Pb2AuI7 [P-1], neutral I vacancy (site 4 of 4), 30-atom cell / hybrid DFT (HSE06) / theoretical HOMO-LUMO gap: 0.000 eV